Task: estimate the evGW@r²SCAN result for Sb2SSeTe in P2_1/m, No. 11 (biaxial ε∥ = +2%, (010) plane).
Answer: theoretical smallest direct gap 0.762 eV